r2SCAN meta-GGA run on Ba2GaSbO6 in Fm-3m finished: volume of the conventional unit cell (40 atoms) = 524.2 Å³
r2SCAN meta-GGA run on ordered Na0.5Li1.5Te in Pmn2_1 finished: volume of the conventional unit cell (12 atoms) = 277.0 Å³
DFT-LDA run on Cu5Ca in P6/mmm finished: volume of the conventional unit cell (6 atoms) = 84.01 Å³
GGA-PBEsol run on Hf2ZrC2N in P3m1 finished: volume of the conventional unit cell = 72.79 Å³, number of atoms in the cell = 6
r2SCAN meta-GGA run on Si2SbAs in R3m finished: volume of the conventional unit cell (hexagonal axes) = 318.2 Å³, number of formula units Z = 3, volume per atom = 26.52 Å³
rev-vdW-DF2 run on NiPb3Te4 in R3m finished: volume of the conventional unit cell (hexagonal axes, Z = 3) = 746.4 Å³, volume per atom = 31.10 Å³
SevenNet-0 (machine-learned potential) run on PdCsTe in C2/m finished: volume of the conventional unit cell (Z = 4) = 449.5 Å³, volume per atom = 37.46 Å³
r2SCAN meta-GGA run on PdMg4La in Pmma finished: volume of the conventional unit cell = 284.0 Å³, number of atoms in the cell = 12
PET-OMAD-S (machine-learned potential) run on Sr3PBr3 in Pm-3m finished: volume of the conventional unit cell (7 atoms) = 229.6 Å³
DFT-LDA run on MgS in P4_2/mnm finished: volume of the conventional unit cell (8 atoms) = 182.9 Å³, volume per atom = 22.87 Å³
r²SCAN+rVV10 run on W2NbS3Te3 in Cm finished: volume of the conventional unit cell = 410.8 Å³, number of atoms in the cell = 18
r2SCAN meta-GGA run on Cd4ZnHgTe6 in P1 finished: volume of the conventional unit cell = 409.0 Å³, number of atoms in the cell = 12
r2SCAN meta-GGA run on FePt2 in Cmcm finished: volume of the conventional unit cell = 173.4 Å³, number of formula units Z = 4
r2SCAN meta-GGA run on Hf2LiN3 in Immm finished: volume of the conventional unit cell (12 atoms) = 135.7 Å³
PET-OMat-S (machine-learned potential) run on L12 Co3Ti in Pm-3m finished: volume of the conventional unit cell (4 atoms) = 45.64 Å³
PET-OMat-S+D3(BJ) (machine-learned potential) run on Ti2Ni2GaP in R3m finished: volume of the conventional unit cell (hexagonal axes, 18 atoms) = 252.2 Å³